crystal; space group; method; refractive index at long wavelengths; electronic permittivity; refractive index at 589 nm; birefringence at long wavelengths; birefringence at 589 nm; onset of direct absorption at 1 per μm [eV]
Rb3HgGe2Br9; P-3m1, trigonal; r²SCAN+rVV10 shifted to the HSE06 gap; 2.59; 6.72; 1.60; 0.063; 0.187; 1.35
tetragonal perovskite TiSnO3; -; r²SCAN shifted to the HSE06 gap; 2.37; 5.64; 2.49; 0.095; 0.099; 3.36